Simulation summary

formula & symmetry & theory & mean linear CTE at 300 K [10⁻⁶/K] & mean linear CTE at 300 K (full QHA) [10⁻⁶/K] & electronic part of the thermal expansion [10⁻⁶/K] & average Gruneisen parameter at 300 K & isochoric temperature derivative of pressure at 300 K [MPa/K] & zero-point volume expansion [% of volume] \\
\hline
Zr$_{5}$Ir$_{3}$ & P6$_{3}$/mcm, hexagonal & r2SCAN & 10.7 & 11.7 & 0.2 & 2.48 & 5.2 & 0.28 \\